Formula & Symmetry & Case & Theory & Result \\
\hline
AuIr₂Si₂ & I4/mmm & - & OFR2 & density of states within about 0.4 eV of the Fermi level 0.202 states/eV per atom \\
BeLuRbF₆ & P2₁/m & T = 300 K & r²SCAN & lattice thermal conductivity 2.2 W/(m K); isotopically pure lattice thermal conductivity 2.2 W/(m K); lattice thermal conductivity in 100 nm grains 1.8 W/(m K); lattice thermal diffusivity 0.89 mm²/s; isochoric heat capacity 2.53 MJ/(m³ K); heat capacity weighted anharmonic linewidth percent of frequency 3.4 \\
CdHgSTe & I212121 & Ga substituting for Hg, 1 in 8 & GGA-PBEsol & substitution energy -0.18 eV \\
V₂TiC₂ & Immm & - & r2SCAN+DMFT at 600 K with a fixed double counting & magnetic ions' share of the states at the poorer edge of the gap by DMFT, taken as 0 if there is no gap or a wide band sets it 0.00 % \\
V5Cu & Cmmm & - & PET-OMat-S (machine-learned potential) & lowest optical phonon at the zone centre (negative if imaginary) 124.5 cm⁻¹ \\
Zn3Al3SbAs2Se3 & Cm & - & GGA-PBEsol & volume 23.6 Å³ per atom \\
CuTi₂Hf & P4/mmm & - & GGA-PBEsol & density of states within about 0.2 eV of the Fermi level 0.967 states/eV per atom; mean Fermi velocity 2.173 10⁵ m/s; shear modulus (Hill average) 53.35 GPa; Young's modulus (Hill average) 140.1 GPa; elastic constant C11 201.8 GPa; elastic constant C12 67.81 GPa \\
SnPb₅S₅Te & P3m1 & under biaxial strain of -1% in the (112̄0) plane & rVV10 & volume 28.9 Å³ per atom \\
scheelite WCaO₄ & - & 2p3/2 core orbital of calcium & HSE & binding energy from the valence band top 342.81 eV \\
GaAlO3 & R32 & - & r²SCAN & static permittivity 12.1 \\
Sc2ZrGa & P4/mmm & - & HSE & elastic Debye temperature 394.2 K \\
YCr2SiC & Cmcm & - & r²SCAN & electrons per atom (filled shells, Y 4d) 2.0; electrons per atom (filled shells, Cr 3d) 5.0; band centre from the Fermi level (filled shells, Cr 3d) -2.40 eV; electrons per atom (filled shells, Si 3p) 3.1; band centre from the Fermi level (filled shells, Si 3p) -3.21 eV; electrons per atom (filled shells, C 2p) 3.2 \\